According to HSE06, the (V(As)–Ga(As)) defect complex in zinc-blende GaAs in #216 (remark: Ga_As–v_As(-3) can rearrange into a lower defect; Ga_As–v_As can rearrange into a lower defect; shallow levels aren't counted) has a lowest stable charge of -3 e.
According to PBE0, Bi2S2Te in #12 has a calculated smallest direct gap of 2.311 eV.
According to r2SCAN+rVV10, La6Sb2AsTe3 in #12 has a states at the Fermi level per eV per atom of its element (La 5d) of 0.65, a states at the Fermi level per eV per atom of its element (La 4f) of 0.11, a states at the Fermi level per eV per atom of its element (Sb 5s) of 0.002, a states at the Fermi level per eV per atom of its element (Sb 5p) of 0.079, a states at the Fermi level per eV per atom of its element (As 4s) of 0.002 and a states at the Fermi level per eV per atom of its element (As 4p) of 0.048.
At the r2SCAN, with a core hole level, BaAu2O4 (barium gold oxide) in #88 shows a mean O 1s binding energy with a core hole of 528.68 eV and a range of the O 1s binding energies over the sites of 0.00 eV.